* tetragonal perovskite CrKF₃: r2SCAN+U conduction-band effective mass 3.10 mₑ
* PbRbBr₃ (Pnma, #62): r2SCAN+rVV10 conduction-band effective mass 0.64 mₑ
* CrZnMg₃₀O₃₂ (P4/mmm, #123): r2SCAN+U conduction-band effective mass 34.00 mₑ
* AgCeTeS (R3̄m, #166): r2SCAN+rVV10 conduction-band effective mass 6.30 mₑ
* BaIrV2O8 (P-3): r2SCAN meta-GGA conduction-band effective mass 12.00 mₑ
* alpha-MoFeO₄: r2SCAN+U conduction-band effective mass 6.40 mₑ
* Na₂GeS₃ (P2₁/c, #14): r2SCAN meta-GGA conduction-band effective mass 0.65 mₑ
* TiMgN₂ (Pnma, #62): r2SCAN meta-GGA conduction-band effective mass 0.73 mₑ
* MnBC₅O₅Cl₂ (Fdd2, #43): r2SCAN+U+rVV10 conduction-band effective mass 2.90 mₑ
* PdSiS (Pca2₁, #29): DFT (PBEsol) conduction-band effective mass 0.19 mₑ
* NbSrO₂N (Ima2, #46): r2SCAN meta-GGA conduction-band effective mass 0.61 mₑ
* Zr₃Cd₂O₈ (C2/m, #12), +0.5% isotropic strain within the (010) plane: DFT (PBEsol) conduction-band effective mass 0.47 mₑ
* BaTa2Se2S4 (Cm), at 1 GPa: DFT (PBEsol) (remark: doubtful) conduction-band effective mass 1.12 mₑ
* TiInAg₃Se₄ (P4̄3m, #215): rMS-RPBEl conduction-band effective mass 1.28 mₑ
* C₆N₆O₃ (P2₁, #4): BEEF-vdW conduction-band effective mass 2.67 mₑ
* NaHgF4 (C2/m): r2SCAN meta-GGA conduction-band effective mass 6.80 mₑ